First-principles data

Calculations on Pd2AgZn3 (P4/mmm) with r²SCAN yield a shear modulus of 33.8 GPa, a Young's modulus of 93.5 GPa, a Poisson ratio of 0.38, a density of 9.88 g/cm³, a hydrostatic bulk modulus of 134 GPa and a universal anisotropy index of 7.2.

With r²SCAN, we obtain for monoclinic LiAmW₂O₈ (P2/c) a site moments (Am) of 5.34 μB.

Calculations on monoclinic Ta₄Mo₃ (C2/m) ((001) in-plane biaxial strain of +0.5%) with PBEsol yield a density of states within about 0.2 eV of the Fermi level of 0.688 states/eV per atom, an energy relative to the unstrained cell of 0.942 meV/atom and a mean in-plane stress, positive in tension of 1.959 GPa.

With SevenNet-0+D3(BJ) (machine-learned potential), we obtain for hexagonal NpF₃ (P6₃/m) a volume of 15.5 Å³/atom.

With the RPA on formation and cohesion (on r²SCAN's orbitals), we obtain for hexagonal YZrO₂N (P6₃cm) (remark: from hcp Zr) a formation energy by the RPA of -3.11 eV per atom.

Calculations on PdAuTeO6 (C2/c) with r²SCAN yield a mean on site force constant (Pd) of 592 N/m, a mean on site force constant (Au) of 195 N/m, a mean on site force constant (Te) of 593 N/m and a mean on site force constant (O) of 216 N/m.

Calculations on tetragonal La₂YCoBi (P4/mmm) with r²SCAN+rVV10 yield a colour CIELAB (L*) of 73, a colour CIELAB (a*) of 2, a colour CIELAB (b*) of 2 and a colour CIELAB (C*) of 3.

Calculations on a (112̄0)-oriented surface of rhombohedral LiCd₁₂Zn₃HTe₁₅ (R3m) with r²SCAN yield a surface energy of 0.20 J/m2.

Calculations on monoclinic C₆H₂₀N₂S₆ (P2/c) with r²SCAN+rVV10 shifted to the HSE06 gap yield a refractive index at 589 nm (along b) of 1.78, a refractive index at 589 nm (at 8° from c) of 1.83 and a refractive index at 589 nm (nearly perpendicular to the bc plane) of 2.23.

Calculations on Re(0001) on K-ended KMgF3(001) (cubic perovskite structure) with r²SCAN+rVV10 with HSE06 band edges yield an electron barrier of 5.68 eV.

Calculations on monoclinic LaCuF₅ (C2/c) with r²SCAN yield a log moment slope with log volume of 0.06 and a hydrostatic bulk modulus of 61.0 GPa.

With PBEsol, we obtain for tetragonal NiAsO₄ (I4₁md) a formation energy of -1.05 eV/atom.

As measured, SrSeO4 (P21/c) has a formation enthalpy of -1143 kJ/mol (298 K). With vdW-DF3-opt2, we obtain for monoclinic SrSeO₄ (P2₁/c) a formation energy of -1.82 eV/atom.

With r²SCAN, we obtain for cubic Cr₄NiGaS₈ (F4̄3m) a largest spin moment on one atom of 2.877 μB.

Calculations on hexagonal Ta₂VB₆ (P6/mmm) with r²SCAN yield an interband ε2 (0.5 eV) of 101, an interband ε2 (0.75 eV) of 70, an interband ε2 (1 eV) of 37, an interband ε2 (1.25 eV) of 28, an interband ε2 (1.5 eV) of 22 and an interband ε2 (2 eV) of 17.

Calculations on P6₃mc CdSe(101̄0) on a F4̄3m GaN(100) substrate with r²SCAN+rVV10 with HSE06 band edges yield a valence offset (film less substrate) of 0.521 eV and a conduction offset (film less substrate) of -1.03 eV.

With HSE06, we obtain for orthorhombic Mg₃Pd₂As₂ (Pbcm) a theoretical band gap of 0.00 eV.

With r²SCAN with HSE06's shift, we obtain for a-Ge₀.₃₈As₀.₃₁Te₀.₃₁ (remark: a learned potential made the glass) a refractive index at 1550 nm of 4.632.

With PBEsol, we obtain for monoclinic Cr₂Pd₃Pt₅ (Pm) (spin-polarized, FM) a formation energy of -0.10 eV/atom.

With r²SCAN+U, we obtain for monoclinic Li₂TiVO₄ (P2/m) a volume of 9.1 Å³/atom.

Calculations on rhombohedral Mg₄HgS₂Se₃ (R3m) with PET-OMAD-S (machine-learned potential) yield a lowest optical phonon at the zone centre (negative if imaginary) of 21.45 cm⁻¹.

With r²SCAN+rVV10, we obtain for P4/nmm SnO(001) grown on P6₃mc BeO(101̄0) a work of separation of 0.281 J/m², a shortest distance across of 3.13 Å and an interface dipole of -0.206 eV.

With WC, we obtain for gamma′-Ni₄N ((001) in-plane biaxial strain of -1.2%) a volume of 9.9 Å³/atom.

Calculations on orthorhombic SrSiO₃ (Pna2₁) with r²SCAN yield a field gradient Vzz (Sr) of -4.03 ×10²¹ V/m², a field gradient's asymmetry (Sr) of 0.50, a quadrupole coupling size (Sr) of 29.7 MHz, a highest NQR line (Sr) of 4.86 MHz, a field gradient Vzz (Si) of 3.44 ×10²¹ V/m² and a field gradient's asymmetry (Si) of 0.65.